Simulation summary

In experiments on SrO2 (I4/mmm), the density is 4.78 g/cm³. Calculations on SrO2 (C2/c) with r²SCAN yield a lattice parameter a of 7.253 Å, a cell parameter along the b axis of 3.824 Å, a c-axis length of 7.454 Å, a D_calc of 4.386 g/cm^3, a mean distance to the closest neighbouring atom of 1.854 Å and an interaxial angle β in the conventional cell of 118.8 deg.

With GGA-PBEsol, we obtain for ordered Na0.5Li0.5CaSb0.5P0.5 (Pm) an E_form of -0.8 eV/atom.

Calculations on MnHf(AsO4)2 (I-4m2) with r²SCAN+U yield a vibrational free energy F_vib at T = 50 K of 74 meV/atom, a vibrational free energy F_vib at T = 100 K of 72 meV/atom, a vibrational free energy F_vib at T = 200 K of 64 meV/atom, a vibrational free energy F_vib at T = 298 K of 48 meV/atom, a vibrational free energy F_vib at T = 600 K of -36 meV/atom and a vibrational free energy F_vib at T = 1000 K of -200 meV/atom.

With r²SCAN, we obtain for Cl1 Pb1 Se1 (C2/m) a r2SCAN band gap without spin-orbit coupling of 1.32 eV.

Calculations on TiAl(101) in contact with MgF2(100) with r²SCAN+rVV10 with HSE06 band edges yield an n-SBH of 2.22 eV.

Calculations on Mg4PtCu2 (R-3m) with r²SCAN yield a spectral extent of optical hyperbolicity of 0.00 eV and an average imaginary part of the interband relative permittivity (800–2500 nm) of 33.

With r²SCAN, we obtain for HfNiZn2 intermetallic (Cmcm) a reflectance dip wavelength of 460 nm and a R at the reflectance dip of 42 %.

Experiment gives CuNb2O6 (phase not stated) a density of 5.6 g/cm³. With r²SCAN+U, we obtain for CuNb2O6 (copper niobium oxide) (P-1) an energy above the convex hull of 31 meV/atom and a D_calc of 5.13 g/cm^3.